Calculated properties

- HgCdTe2 [#115], native Cd interstitial, in the growth that favours it most: r2SCAN+rVV10 with HSE06 band edges (remark: further charges may be stable) formation energy E_f of the defect with charge +2 for a Fermi level at the top of the valence band 0.07 eV, formation energy E_f of the defect with charge +1 for a Fermi level at the top of the valence band 0.78 eV, formation energy E_f of the defect with charge 0 for a Fermi level at the top of the valence band 1.50 eV
- MgGaN [P4/nmm], at 600 K: r²SCAN 3rd-order/2nd-order force ratio in percent for thermal displacements with classical statistics 23, four-phonon scattering as a percentage of all scattering of heat-carrying phonons 18, coherences' conductivity κ_C as a percentage of total lattice thermal conductivity 7
- scheelite-type CaZnF4, Al-for-Zn substitution: r2SCAN with HSE06 band edges (+/0) charge transition level above the VBM 6.59 eV, (+/0) charge transition level below the CBM 1.16 eV
- SrPd3Si2 [Imma]: r²SCAN R at λ = 450 nm 43 %, R at λ = 550 nm 46 %, R at λ = 633 nm 39 %, R at λ = 650 nm 38 %
- Ra3Ta2VO9 [P-3m1]: HSE06 size of the largest magnetic moment inside any vanadium atomic sphere 2.22 μB
- Sr2HfZrSb4 [#10]: r²SCAN density of electronic states g(E) within roughly 0.2 eV on either side of the Fermi level 0.168 states/eV per atom
- MgO [Fm-3m], start: r²SCAN: G0W0 from r2SCAN lowest direct r2SCAN+G0W0 bandgap 8.11 eV, lowest direct bandgap relative to the fundamental bandgap (one-shot GW from r2SCAN) 0.00 eV; vs experiment: band gap = 8.0 eV (NaCl type)
- Hf7TiO16 [#115]: r²SCAN net magnetic moment μ 0.0 μB per atom
- Cs2CdGeTe4 [#15]: r2SCAN+rVV10 density 4.82 g/cm^3, energy relative to the most stable decomposition products 11 meV per atom, crystal binding energy relative to isolated atoms 2.86 eV atom⁻¹
- Cs2Rb2OI2 [I4/mmm]: HSE06 calculated energy band gap 2.3 eV
- cubic Bi2Sn2O7(110)/ferroelectric orthorhombic ZrO2(110) stack: r2SCAN+rVV10 with HSE06 band edges hole barrier from Bi2Sn2O7 into ZrO2 0.03 eV
- Ba3CdTa2O9 [#164], In-for-Cd substitution, in the growth that favours it most: r2SCAN with HSE06 band edges formation energy E_f of the defect with charge +1 for a Fermi level at the top of the valence band -3.35 eV, formation energy E_f of the defect with charge -1 for a Fermi level at the top of the valence band 6.64 eV
- Ta2WB6 [#166]: MS-PBEl density of electronic states g(E) within roughly 0.2 eV on either side of the Fermi level 0.351 states/eV per atom
- Au7In2SnSb2 [C2/m]: r²SCAN number of electrons in occupied 5s states per Sn atom 1.7, band center ε_5s − E_F of occupied Sn states -7.24 eV, number of electrons in occupied 5p states per Sn atom 2.8, band center ε_5p − E_F of occupied Sn states -4.07 eV, number of electrons in occupied 5s states per Sb atom 1.8, band center ε_5s − E_F of occupied Sb states -9.19 eV
- YCu3P2 [#2], neutral vacant P site (5-fold site), 24-atom cell: PBEsol avg. 1NN radial relaxation around the defect (+ outward, − inward) -0.113 Å, maximum displacement of a host atom from its unrelaxed position 0.229 Å
- Ce8C3O4N [#166]: r²SCAN calculated energy band gap 0.0 eV
- CH2O2·HF [#62]: r2SCAN+rVV10 shifted to the HSE06 gap lowest photon energy with direct absorption coefficient α_dir ≥ 1 μm⁻¹ 7.74 eV, calculated energy difference ΔE (absorption onset minus band gap) 0.21 eV, lowest photon energy with direct absorption coefficient α_dir ≥ 10 μm⁻¹ 8.19 eV, direct optical absorption coefficient α at λ = 589 nm 0.00 per μm, ideal solar cell efficiency η (thickness L = 0.5 μm, direct absorption) 0.0 %
- RbLiThS3 [#63]: r2SCAN+rVV10 occupied S 3p band center relative to the valence band maximum -1.14 eV
- CsCl-type CsI [#221], at 2 GPa: WC (remark: doubtful: the result may owe much to the strain of another method's geometry) calculated energy band gap 4.0 eV; vs experiment: CsI (CsCl type, Pm-3m) at ambient pressure: band gap = 6.1 eV
- MgZnTe2 [P3m1]: r2SCAN+rVV10 average Bader volume of Mg 7.4 Å³, average Bader volume of Zn 17.3 Å³, average Bader volume of Te 49.1 Å³
- Sn2Ge5 [P1], neutral Sn vacancy (site 1 of 4), 28-atom cell, Sn-rich: HSE06 (remark: doubtful: it includes the strain energy of another functional's geometry) defect formation enthalpy ΔH_f 2.6 eV
- Li2Pb3ZrSe6 [#12]: r2SCAN+rVV10 calculated energy band gap 1.0 eV
- V4InC2P [P-6m2]: r²SCAN imaginary part of the interband dielectric function at 0.5 eV 40, imaginary part of the interband dielectric function at 0.75 eV 27, imaginary part of the interband dielectric function at 1 eV 29, imaginary part of the interband dielectric function at 1.25 eV 30, imaginary part of the interband dielectric function at 1.5 eV 32, imaginary part of the interband dielectric function at 2 eV 21
- ScTa2C2 [#15]: r²SCAN imaginary part of the interband dielectric function at 0.5 eV 54, imaginary part of the interband dielectric function at 0.75 eV 53, imaginary part of the interband dielectric function at 1 eV 33, imaginary part of the interband dielectric function at 1.25 eV 23, imaginary part of the interband dielectric function at 1.5 eV 20, imaginary part of the interband dielectric function at 2 eV 16